Calculated properties

Ge2Sb2S5 (space group P-3m1, no. 164) | HSE06 with spin–orbit coupling | intrinsic Seebeck coefficient at 600 K: -52 μV K⁻¹ | intrinsic Seebeck coefficient at 900 K: -63 μV K⁻¹
Sr3Zn2P4 (space group C2/m, no. 12) | r²SCAN with spin–orbit coupling (remark: The undoped crystal's own electrons and holes change the coefficient by 10 μV/K or more up to 10²⁰ per cm³ at 300 K, up to 10²⁰ at 600 K and up to 10²⁰ at 900 K, and the second set's often at heavier doping and lower temperature too. Those values, of which some even have their sign reversed, hang on the overlap, and on giving electrons and holes the same relaxation time. r2SCAN can close a real gap. HSE06 gives these bands a gap of 0.26 eV) | intrinsic Seebeck coefficient at 300 K: -5 μV K⁻¹ | intrinsic Seebeck coefficient at 600 K: -4 μV K⁻¹ | intrinsic Seebeck coefficient at 900 K: -6 μV K⁻¹
Na3AgO2 (space group Ibam, no. 72) | r²SCAN with spin–orbit coupling | a-axis Seebeck coefficient αa (undoped, T = 900 K): -640 μV K⁻¹ | undoped thermopower at 900 K with ∇T along b: -863 μV K⁻¹ | Sc (undoped, 900 K): 295 μV K⁻¹
Ag2HgGeTeS3 (space group Cm, no. 8) | r²SCAN with spin–orbit coupling (remark: The undoped crystal's own electrons and holes change the coefficient by 10 μV/K or more up to 10¹⁸ per cm³ at 300 K, up to 10¹⁹ at 600 K and up to 10²⁰ at 900 K, and the second set's often at heavier doping and lower temperature too. Those values, of which some even have their sign reversed, hang on the gap, and on giving electrons and holes the same relaxation time. r2SCAN usually makes a gap too narrow. HSE06 gives these bands a gap of 0.80 eV) | S (undoped, third-best conducting axis, 300 K): -431 μV K⁻¹ | S (undoped, third-best conducting axis, 600 K): -234 μV K⁻¹ | S (undoped, third-best conducting axis, 900 K): -180 μV K⁻¹